FrCaPS4 (P2_1/m) / r²SCAN+rVV10 / E above hull 0.0 meV/atom / density ρ 3.67 g/cc / formation energy E_f calculated with spin–orbit coupling (SOC) -1.350 eV per atom
Cs2Bi8Se13 (P2_1/m) / r²SCAN+rVV10 / E above hull 2 meV/atom / E_coh per atom 3.11 eV per atom / density ρ 6.87 g/cc / formation energy E_f calculated with spin–orbit coupling (SOC) -0.538 eV per atom
BaYF5 (P2_1/m) / DFT-r2SCAN / E above hull 62 meV/atom / E_coh per atom 5.84 eV per atom / density ρ 4.68 g/cc
Sn2WF8 (C2/m) / r²SCAN+U+rVV10 / E above hull 9 meV/atom / density ρ 5.26 g/cc
K3Pr2HoSe6 (C2/m) / r²SCAN+rVV10 (remark: 4f levels left out) / E above hull 5 meV/atom / density ρ 4.78 g/cc
SrMn(PO4)2 (C2/m) / r²SCAN+U / E above hull 0.0 meV/atom / density ρ 3.76 g/cc
K3Ac2BiSe6 (C2/m) / r²SCAN+rVV10 / E above hull 6 meV/atom / E_coh per atom 4.13 eV per atom / density ρ 5.32 g/cc / formation energy E_f calculated with spin–orbit coupling (SOC) -1.673 eV per atom
LN-type zinc tin trioxide / DFT-r2SCAN / E above hull 32 meV/atom / E_coh per atom 4.39 eV per atom / density ρ 6.86 g/cc / formation energy E_f calculated with spin–orbit coupling (SOC) -1.739 eV per atom
CaMgP2O7 (calcium magnesium diphosphate) (P-1) / DFT-r2SCAN / E above hull 0.0 meV/atom / E_coh per atom 5.66 eV per atom / density ρ 3.14 g/cc
Cu3(SeO3)2Br2 (C2/m) / r²SCAN+rVV10 / E above hull 0.0 meV/atom / E_coh per atom 3.65 eV per atom / density ρ 4.77 g/cc
Cs2GeSe2S (C2/m) / r²SCAN+rVV10 / E above hull 1 meV/atom / E_coh per atom 3.45 eV per atom / density ρ 4.06 g/cc
BaSrTe2 (R-3m) / r²SCAN+rVV10 / E above hull 7 meV/atom / E_coh per atom 4.36 eV per atom / density ρ 4.98 g/cc / formation energy E_f calculated with spin–orbit coupling (SOC) -2.063 eV per atom